Calculated properties

r²SCAN predicts that ZrPd<sub>8</sub>Ga<sub>2</sub> (C2/m) has a (ρλ)_max (worst transport axis) of 20.7 ×10⁻¹⁶ Ω m².
r²SCAN predicts that CaPd2Zn3 (Cmcm) has a (ρλ)_max (worst transport axis) of 32.7 ×10⁻¹⁶ Ω m².
r²SCAN gives Ba<sub>2</sub>Au<sub>6</sub>AlGe (Immm) a (ρλ)_max (worst transport axis) of 23.0 ×10⁻¹⁶ Ω m².
r²SCAN predicts that Ni<sub>7</sub>CuZn<sub>4</sub> (P-1) has a (ρλ)_max (worst transport axis) of 11.9 ×10⁻¹⁶ Ω m² and a transport spin polarization of 50 %.
r²SCAN gives Ti<sub>6</sub>Ir<sub>5</sub>Cu (Immm) a (ρλ)_max (worst transport axis) of 14.6 ×10⁻¹⁶ Ω m².
r²SCAN predicts that Zr3GaCN (P-3m1) has a (ρλ)_max (worst transport axis) of 55.1 ×10⁻¹⁶ Ω m².
r²SCAN predicts that Fe7Zn (I4/mmm) has a (ρλ)_max (worst transport axis) of 12.2 ×10⁻¹⁶ Ω m² and a transport spin polarization of 60 %.
r²SCAN gives HfTiSi<sub>2</sub> (Pmn2<sub>1</sub>) a (ρλ)_max (worst transport axis) of 35.3 ×10⁻¹⁶ Ω m².
r²SCAN predicts that Sc<sub>2</sub>TaWC<sub>4</sub> (P2/m) has a (ρλ)_max (worst transport axis) of 15.3 ×10⁻¹⁶ Ω m².
r²SCAN gives SrAu<sub>5</sub>Ga (I-4m2) a (ρλ)_max (worst transport axis) of 21.3 ×10⁻¹⁶ Ω m².
r²SCAN predicts that Cu<sub>9</sub>ZnAl<sub>2</sub> (P4/mmm) has a (ρλ)_max (worst transport axis) of 8.59 ×10⁻¹⁶ Ω m².
r²SCAN predicts that ScPd3Si2 (C2/m) has a (ρλ)_max (worst transport axis) of 28.2 ×10⁻¹⁶ Ω m².
r²SCAN predicts that SrCa3GeSi3 (Pmm2) has a (ρλ)_max (worst transport axis) of 67.3 ×10⁻¹⁶ Ω m².
r²SCAN gives Co<sub>5</sub>Ni<sub>4</sub>Pt<sub>4</sub> (I4/m) a (ρλ)_max (worst transport axis) of 12.5 ×10⁻¹⁶ Ω m² and a transport spin polarization of 66 %.
r²SCAN predicts that MgAuAl<sub>4</sub>Ge<sub>2</sub> (R-3m) has a (ρλ)_max (worst transport axis) of 45.3 ×10⁻¹⁶ Ω m².
r²SCAN predicts that ScPt<sub>2</sub>Si<sub>2</sub> (C2/m) has a (ρλ)_max (worst transport axis) of 20.9 ×10⁻¹⁶ Ω m².
r²SCAN predicts that La<sub>8</sub>PdAg<sub>2</sub> (C2/m) has a (ρλ)_max (worst transport axis) of 33.0 ×10⁻¹⁶ Ω m².
r²SCAN gives CaHfCu<sub>10</sub> (Pmmm) a (ρλ)_max (worst transport axis) of 17.6 ×10⁻¹⁶ Ω m².
r2SCAN+rVV10 predicts that Ba<sub>2</sub>RhP (Amm2) has a (ρλ)_max (worst transport axis) of 226 ×10⁻¹⁶ Ω m².
r²SCAN gives Y<sub>3</sub>PdN (Cmcm) a (ρλ)_max (worst transport axis) of 70.4 ×10⁻¹⁶ Ω m² and a transport spin polarization of 21 %.
r²SCAN gives Mg<sub>2</sub>NiCuGe<sub>2</sub> (Ibam) a (ρλ)_max (worst transport axis) of 16.3 ×10⁻¹⁶ Ω m².
r2SCAN+rVV10 gives K<sub>3</sub>LaTh<sub>2</sub>Te<sub>6</sub> (C2/m) a (ρλ)_max (worst transport axis) of 111 ×10⁻¹⁶ Ω m².
r²SCAN gives LaNi<sub>2</sub>Sn (Pnma) a (ρλ)_max (worst transport axis) of 50.7 ×10⁻¹⁶ Ω m².
r²SCAN predicts that BaPtGe<sub>3</sub> (I4mm) has a (ρλ)_max (worst transport axis) of 21.9 ×10⁻¹⁶ Ω m².